Computed values

* Ce6 Mg23 P1 in No. 225: DFT-r2SCAN reflectance (λ = 450 nm) 62 %, reflectance (λ = 550 nm) 58 %, reflectance (λ = 633 nm) 62 %, reflectance (λ = 650 nm) 63 %
* Sr2PdCu2 in C2/m: DFT-r2SCAN reflectance (λ = 450 nm) 45 %, reflectance (λ = 550 nm) 48 %, reflectance (λ = 633 nm) 50 %, reflectance (λ = 650 nm) 50 %
* Ag1 Au2 Mg2 Sc2 Zn1 in No. 115: DFT-r2SCAN reflectance (λ = 450 nm) 36 %, reflectance (λ = 550 nm) 48 %, reflectance (λ = 633 nm) 59 %, reflectance (λ = 650 nm) 62 %
* ordered Sn$_3$AsTe$_{1.5}$S$_{0.5}$ in No. 12: r2SCAN+rVV10 reflectance (λ = 450 nm) 70 %, reflectance (λ = 550 nm) 73 %, reflectance (λ = 633 nm) 73 %, reflectance (λ = 650 nm) 72 %
* NbCr3Ga2C2 in P3m1: DFT-r2SCAN reflectance (λ = 450 nm) 47 %, reflectance (λ = 550 nm) 52 %, reflectance (λ = 633 nm) 51 %, reflectance (λ = 650 nm) 50 %
* In1 Pt6 Sb1 in No. 123: DFT-r2SCAN reflectance (λ = 450 nm) 60 %, reflectance (λ = 550 nm) 64 %, reflectance (λ = 633 nm) 60 %, reflectance (λ = 650 nm) 60 %
* Au1 Pt6 Zn5 in No. 71: DFT-r2SCAN reflectance (λ = 450 nm) 52 %, reflectance (λ = 550 nm) 57 %, reflectance (λ = 633 nm) 59 %, reflectance (λ = 650 nm) 59 %
* P5 Sb1 in No. 11: DFT-r2SCAN reflectance (λ = 450 nm) 48 %, reflectance (λ = 550 nm) 49 %, reflectance (λ = 633 nm) 50 %, reflectance (λ = 650 nm) 49 %
* ordered CsYbAs$_{0.5}$P$_{0.5}$ in No. 99: r2SCAN+rVV10 reflectance (λ = 450 nm) 25 %, reflectance (λ = 550 nm) 21 %, reflectance (λ = 633 nm) 17 %, reflectance (λ = 650 nm) 16 %
* In1 Zr5 in No. 189: DFT-r2SCAN reflectance (λ = 450 nm) 55 %, reflectance (λ = 550 nm) 59 %, reflectance (λ = 633 nm) 62 %, reflectance (λ = 650 nm) 62 %
* Al1 Ga4 Pt3 Sr2 in No. 115: DFT-r2SCAN reflectance (λ = 450 nm) 56 %, reflectance (λ = 550 nm) 58 %, reflectance (λ = 633 nm) 64 %, reflectance (λ = 650 nm) 64 %
* CaYIn4O8 in R3m: DFT-r2SCAN reflectance (λ = 450 nm) 7 %, reflectance (λ = 550 nm) 3 %, reflectance (λ = 633 nm) 7 %, reflectance (λ = 650 nm) 9 %
* Ca1 Pt2 Y1 in No. 38: DFT-r2SCAN reflectance (λ = 450 nm) 47 %, reflectance (λ = 550 nm) 52 %, reflectance (λ = 633 nm) 49 %, reflectance (λ = 650 nm) 48 %
* Cu2 Mg1 Si1 in No. 63: DFT-r2SCAN reflectance (λ = 450 nm) 45 %, reflectance (λ = 550 nm) 62 %, reflectance (λ = 633 nm) 58 %, reflectance (λ = 650 nm) 59 %
* ordered AgTe$_{0.5}$Se$_{0.5}$ in No. 8: r2SCAN+rVV10 reflectance (λ = 450 nm) 34 %, reflectance (λ = 550 nm) 31 %, reflectance (λ = 633 nm) 30 %, reflectance (λ = 650 nm) 30 %
* Y2Ni2Si2C in C2/m: DFT-r2SCAN reflectance (λ = 450 nm) 40 %, reflectance (λ = 550 nm) 42 %, reflectance (λ = 633 nm) 43 %, reflectance (λ = 650 nm) 42 %
* Zn7 Zr1 in No. 123: DFT-r2SCAN reflectance (λ = 450 nm) 65 %, reflectance (λ = 550 nm) 59 %, reflectance (λ = 633 nm) 63 %, reflectance (λ = 650 nm) 63 %
* Ni1 Sr3 in No. 63: r2SCAN+rVV10 reflectance (λ = 450 nm) 57 %, reflectance (λ = 550 nm) 59 %, reflectance (λ = 633 nm) 63 %, reflectance (λ = 650 nm) 63 %
* In1 Mg1 Zr6 in No. 123: DFT-r2SCAN reflectance (λ = 450 nm) 51 %, reflectance (λ = 550 nm) 54 %, reflectance (λ = 633 nm) 59 %, reflectance (λ = 650 nm) 60 %
* Nb1 Pd9 Y2 in No. 123: DFT-r2SCAN reflectance (λ = 450 nm) 53 %, reflectance (λ = 550 nm) 53 %, reflectance (λ = 633 nm) 60 %, reflectance (λ = 650 nm) 61 %
* B2 Rh1 Ru2 Y1 in No. 65: DFT-r2SCAN reflectance (λ = 450 nm) 49 %, reflectance (λ = 550 nm) 43 %, reflectance (λ = 633 nm) 47 %, reflectance (λ = 650 nm) 49 %
* CaPd2Al5 in Immm: DFT-r2SCAN reflectance (λ = 450 nm) 59 %, reflectance (λ = 550 nm) 54 %, reflectance (λ = 633 nm) 58 %, reflectance (λ = 650 nm) 59 %
* Bi4 Mg1 Rh2 in No. 166: r2SCAN+rVV10 reflectance (λ = 450 nm) 53 %, reflectance (λ = 550 nm) 55 %, reflectance (λ = 633 nm) 62 %, reflectance (λ = 650 nm) 62 %
* Ag1 S4 Ta2 in No. 156: r2SCAN+rVV10 reflectance (λ = 450 nm) 36 %, reflectance (λ = 550 nm) 28 %, reflectance (λ = 633 nm) 26 %, reflectance (λ = 650 nm) 27 %